According to r2SCAN meta-GGA, Ru2AlO6 (P321, trigonal) (remark: the magnetic order is undecided) has a total magnetic moment per formula unit of 0.00 μB. According to r2SCAN meta-GGA, Li3SbO4 (I4/mmm) has a total magnetic moment per formula unit of 0.00 μB. According to r2SCAN meta-GGA, β-B2O3 (Cmc21) has a total magnetic moment per formula unit of 0.00 μB. According to HSE06+D3, stannite CdAg2GeSe4 has a total magnetic moment per formula unit of 0.00 μB. At the TM level, Mo2Y2O7 (Fd-3m, cubic) shows a total magnetic moment per formula unit of 4.00 μB. At the DFT (PBEsol) level, AlV4Se8 (F-43m, cubic) shows a total magnetic moment per formula unit of 4.96 μB. At the r2SCAN meta-GGA level, Mg2AgF6 (P42/mnm, tetragonal) shows a total magnetic moment per formula unit of 0.00 μB. At the r2SCAN meta-GGA level, MoThB4 (Cmmm, orthorhombic) (remark: the magnetic order is undecided) shows a total magnetic moment per formula unit of 0.33 μB. At the r2SCAN+rVV10 level, ZnMgBa2S4 (Cm, monoclinic) shows a total magnetic moment per formula unit of 0.00 μB. At the BEEF-vdW level, Zn5Er (P6/mmm, hexagonal) (remark: another spin order may be lower) shows a total magnetic moment per formula unit of 2.52 μB. According to r2SCAN meta-GGA, berlinite (AlPO4) (P3121) has a total magnetic moment per formula unit of 0.00 μB. According to r2SCAN meta-GGA, Ta8NiSe8 (Pnma, orthorhombic) has a total magnetic moment per formula unit of 0.24 μB.